* PbGaAlSe4 [P4/nbm]: r2SCAN meta-GGA conventional cell volume 373.0 Å³, number of atoms in the cell 14
* MgCaBr4 [R-3m, No. 166]: r2SCAN+rVV10 volume of the conventional unit cell (hexagonal axes, 18 atoms) 525.8 Å³
* ZnCsSb2 [P21/c, No. 14]: r2SCAN meta-GGA unit cell volume (16 atoms) 614.6 Å³
* SnAg2BeS4 [I-42m, No. 121]: MS0 unit-cell volume (16 atoms) 338.3 Å³